Calculated properties

formula & space group & system & method & remark & result \\
\hline
cubic Al$_6$Ir$_7$Si$_8$ & No. 229 & - & r²SCAN & - & formation energy from the elements -0.61 eV atom⁻¹ \\
BAs(110) (F-43m)/OsSi(110) (P2$_1$3) interface & - & - & r2SCAN+rVV10 with HSE06 band edges & - & valence band offset (BAs relative to OsSi) -0.706 eV; conduction band offset (BAs relative to OsSi) 0.254 eV \\
orthorhombic NiCeCsS$_3$ & No. 63 & - & r2SCAN+rVV10 & - & average Bader volume per Cs atom 36.2 Å³; average Bader volume per Ce atom 18.4 Å³; average Bader volume per Ni atom 13.3 Å³; average Bader volume per S atom 29.9 Å³ \\
LaMgZn2 & P63/mmc & - & r²SCAN & - & 5d-projected local density of states at the Fermi level per eV per lanthanum atom 0.76; 4f-projected local density of states at the Fermi level per eV per lanthanum atom 0.093; 3d-projected local density of states at the Fermi level per eV per zinc atom 0.007 \\
TiSi(110) (Pnma) deposited on AgCl(100) (Fm-3m) & - & - & r2SCAN+rVV10 & - & shortest nearest-neighbor distance across the interface 2.16 Å; interfacial dipole -0.22 eV \\
BaTi0.476Sn0.524O3 & Pm-3m & random alloy & r²SCAN & - & formation energy from the elements -2.91 eV atom⁻¹ \\
rhombohedral boron subarsenide (B$_6$As) & No. 166 & N atom occupying an As lattice site (N$_{As}$) & r2SCAN with HSE06 band edges & - & emission bandwidth at 300 K for hole capture by a center of charge -1 0.48 eV \\
VMnIrAl & F-43m & - & r²SCAN & - & 3d-projected local density of states at the Fermi level per eV per vanadium atom 0.18; 3d-projected local density of states at the Fermi level per eV per manganese atom 0.17; 5d-projected local density of states at the Fermi level per eV per iridium atom 0.053; 3p-projected local density of states at the Fermi level per eV per aluminum atom 0.010 \\
CdHg2ZnS4 & P3m1 & - & optPBE-vdW & - & mean atomic volume 25.4 Å³ per atom \\
orthorhombic ScAsSe$_2$S & No. 62 & - & HSE & - & minimum direct CB1–CB2 splitting near the CBM (HSE06, up to 5 eV) 0.00 eV; limited conduction-band DOS effective mass from HSE06 1.31 m_e \\
orthorhombic yttrium metaborate (YB$_3$O$_6$) & No. 72 & Mg atom occupying an Y lattice site (Mg$_{Y}$) & r2SCAN with HSE06 band edges & further charges may be stable & ZPL energy for electron capture by the 0 charge state 5.56 eV; lattice relaxation energy for electron capture by the 0 charge state 1.48 eV; average vibrational quantum for electron capture by a centre of charge 0 96 meV; classical ΔE$_b$ for nonradiative electron capture at charge 0 2.82 eV; emission peak energy for radiative electron capture in charge state 0 4.08 eV; photoluminescence linewidth at 300 K for recombination of a conduction-band electron with the defect in charge state 0 0.91 eV \\
monoclinic AgLi$_3$SrBa$_3$As$_4$ & No. 8 & - & r²SCAN & - & calculated E$_g$ 1.04 eV \\